Calculated properties

* ZnCdSeS (R3m, no. 160): HSE06+D3 total moment μ_tot 0.00 μB per formula unit
* orthorhombic distrontium germanide (Pnma, no. 62): r2SCAN+rVV10 total moment μ_tot 0.00 μB per formula unit
* CoO (P42/mmc): r2SCAN meta-GGA total moment μ_tot 0.39 μB per formula unit
* NaPbPd6O8 (Pm-3): r2SCAN meta-GGA total moment μ_tot 0.68 μB per formula unit
* PbCoLaN (P4/nmm, no. 129): GGA-PBEsol (remark: another spin order may be lower) total moment μ_tot 0.50 μB per formula unit
* KFeCl3 (C2/m): HSE06 hybrid DFT (remark: other calculations of this phase find no net moment) total moment μ_tot 4.0 μB per formula unit
* Co3MnB4 (Pm, no. 6): GGA-PBEsol total moment μ_tot 1.77 μB per formula unit
* TlAu18Al17S36 (P-3m1): B3LYP total moment μ_tot 0.00 μB per formula unit
* ScAgSe2 (P2_1/m, no. 11): r2SCAN meta-GGA total moment μ_tot 0.00 μB per formula unit
* Al3O6B (Pm, no. 6): r2SCAN meta-GGA total moment μ_tot 0.00 μB per formula unit
* Zn2Cu3Pt5 (R-3m, no. 166): r2SCAN meta-GGA total moment μ_tot 0.00 μB per formula unit
* PbSbTe3 (Cm, no. 8): r2SCAN meta-GGA total moment μ_tot 0.00 μB per formula unit
* La3GdO (P4/mmm, no. 123): r2SCAN meta-GGA total moment μ_tot 0.00 μB per formula unit
* RhLaSi3 (I4mm, no. 107): r2SCAN meta-GGA total moment μ_tot 0.00 μB per formula unit
* potassium dititanate (Pbam, no. 55): r2SCAN meta-GGA total moment μ_tot 0.00 μB per formula unit
* Ti2Ta3C4F (P3m1): r2SCAN+rVV10 total moment μ_tot 0.00 μB per formula unit
* Tl2IBr (Fm-3m, no. 225): r2SCAN+rVV10 total moment μ_tot 0.00 μB per formula unit
* FeAu4 (C2/m): r2SCAN meta-GGA total moment μ_tot 0.00 μB per formula unit
* CuCoAlIr (P3m1, no. 156): revTPSS (remark: another spin order may be lower) total moment μ_tot 1.38 μB per formula unit
* Zn2CaGe2 (I4/mmm, no. 139): r2SCAN+rVV10 total moment μ_tot 0.00 μB per formula unit
* Fe2HfSc (P4/mmm, no. 123): r2SCAN meta-GGA total moment μ_tot 0.00 μB per formula unit
* VRb3Se4 (I-43m, no. 217): r2SCAN+rVV10 total moment μ_tot 0.00 μB per formula unit
* RuHfSr2O6 (P4/mmm, no. 123): GGA-PBE total moment μ_tot 0.00 μB per formula unit
* demicheleite-(Cl) (bismuth sulfide chloride) (Pnma, no. 62): optB88-vdW total moment μ_tot 0.00 μB per formula unit
* YBrCl4 (P21): r2SCAN+rVV10 total moment μ_tot 0.00 μB per formula unit
* ScMnCsCl6 (P312, no. 149): r2SCAN+U+rVV10 total moment μ_tot 5.00 μB per formula unit
* SbNi2GaO6 (R3, no. 146): PBE+U total moment μ_tot 0.00 μB per formula unit
* manganese bromide (Cmcm, no. 63): r2SCAN+U+rVV10 total moment μ_tot 0.00 μB per formula unit
* Fe4NiRh (P3m1): r2SCAN meta-GGA total moment μ_tot 13.77 μB per formula unit
* TmLiS2 (R-3m, no. 166): LDA+U (remark: doubtful: the run may have ended in a false, metastable or unconverged electronic or spin state; other calculations of this phase find no net moment) total moment μ_tot 1.78 μB per formula unit
* ReV8Bi7O32 (P1, no. 1): HSEsol (remark: the magnetic order is undecided) total moment μ_tot 4.00 μB per formula unit
* PaHgF6 (Fm-3m, no. 225): r2SCAN meta-GGA total moment μ_tot 1.00 μB per formula unit